First-principles data

* strontium lead hafnium oxide Sr₂PbHfO₆ in P4/mmm, tetragonal: DFT-PBEsol unit-cell volume 143.8 Å³, number of formula units Z 1
* elemental iron (Fe) in Fm3̄m, cubic: PET-OMAD-S (machine-learned potential) unit cell volume 39.43 Å³, number of atoms in the cell 4
* IrPdSi2 in Pmn21: DFT-PBEsol unit cell volume 114.5 Å³, number of formula units Z 2
* SiP3 in Im-3: DFT-r2SCAN unit cell volume (Z = 8) 539.2 Å³
* Ta-Sn compound TaSn₂ in I4/mcm, tetragonal: SOGGA cell volume V 258.8 Å³, number of atoms in the cell 12
* nickel rhodium germanide Ni₁₄RhGe in Amm2, orthorhombic: DFT-r2SCAN volume of the conventional unit cell (Z = 2) 350.7 Å³
* Ni3HgC in Pm-3m: MACE-MPA-0 (machine-learned potential) unit cell volume 57.65 Å³, number of atoms in the cell 5
* cesium thallium indium iodide Cs₄TlIn₃I₈ in P3̄m1, trigonal: DFT-PBE volume of the unit cell (16 atoms) 832.0 Å³
* Ba4Zn3F14 in P-62m: DFT-PBEsol unit cell volume 317.8 Å³, number of atoms in the cell 21, volume per atom 15.13 Å³
* GaGeBi₂ in P3, trigonal: r2SCAN+rVV10 unit-cell volume 2484 Å³, number of atoms in the cell 80, volume per atom 31.05 Å³
* Zr-Li compound ZrLi in P4/nmm, tetragonal: DFT-r2SCAN unit cell volume 87.03 Å³, number of atoms in the cell 4
* Cs₃ClBr₂ in P3̄m1, trigonal: DFT-HSE06 unit-cell volume (6 atoms) 285.4 Å³
* Pt-Ni-Cu-Al compound PtNi₃Cu₃Al in R3m, rhombohedral: DFT-r2SCAN unit cell volume (hexagonal axes) 283.8 Å³, number of atoms in the cell 24
* MoN2H2 in R3m: r2SCAN+rVV10 volume of the unit cell (hexagonal axes) 118.9 Å³, number of atoms in the cell 15, volume per atom 7.930 Å³
* Sn₄SSeTe₂ in C2/m, monoclinic: DFT (LDA) cell volume 431.5 Å³, number of atoms in the cell 16
* V₆SiAs in Pm3̄, cubic: HSEsol cell volume V 99.70 Å³, number of formula units Z 1
* Li-Ce-Ag-Bi compound Li₂CeAgBi₂ in P3̄m1, trigonal: DFT-r2SCAN volume of the unit cell 144.1 Å³, number of formula units Z 1, volume per atom 24.02 Å³
* copper magnesium aluminum telluride Cu₂MgAl₂Te₅ in Cm, monoclinic: DFT-r2SCAN unit cell volume 572.0 Å³, number of formula units Z 2
* Nb-Au compound NbAu₂ in I4/mmm, tetragonal: MACE-MPA-0 (machine-learned potential) unit cell volume 106.5 Å³, number of formula units Z 2
* Ti₄Nb₄Mo₄CoCu₃ in P4̄3m, cubic: MACE-MPA-0 (machine-learned potential) volume of the unit cell (16 atoms) 246.9 Å³
* NiSb2 in Pnnm: DFT-PBE volume of the conventional unit cell 129.8 Å³, number of atoms in the cell 6
* SbB₄As₃O₁₆ in I4̄, tetragonal: DFT-r2SCAN cell volume 568.8 Å³, number of atoms in the cell 48
* LaHgGa2Al4 in P4/mmm: DFT-r2SCAN cell volume 164.8 Å³, number of atoms in the cell 8
* barium silver gallium telluride Ba₃AgGaTe₅ in Pnma, orthorhombic: r2SCAN+rVV10 unit-cell volume 1418 Å³, number of formula units Z 4
* BaAg2CuTe3 in P21/m: DFT-r2SCAN unit cell volume (Z = 2) 386.7 Å³
* Rb16Fe15TiF48 in I4/mmm: r2SCAN+U volume of the conventional unit cell (Z = 2) 2341 Å³
* LiMgLa2Ru2Si4 in C222: SevenNet-l3i5 (machine-learned potential) volume of the unit cell 365.5 Å³, number of formula units Z 2
* InSbSTe₂ in R3m, rhombohedral: r2SCAN+rVV10+SOC unit cell volume (hexagonal axes, Z = 3) 438.5 Å³, volume per atom 29.23 Å³
* 4H-zinc(II) sulfide: DFT-PBEsol unit cell volume 153.3 Å³, number of formula units Z 4
* β-moly disilicide: CHGNet 0.3.0 (machine-learned potential) volume of the conventional unit cell 122.3 Å³, number of formula units Z 3
* L10 VIr in P4/mmm, tetragonal: DFT (LDA) volume of the unit cell 26.34 Å³, number of atoms in the cell 2, volume per atom 13.17 Å³
* Ag-Pb compound AgPb₃ in P6₃/mmc, hexagonal: EAM (force field) unit cell volume (8 atoms) 213.9 Å³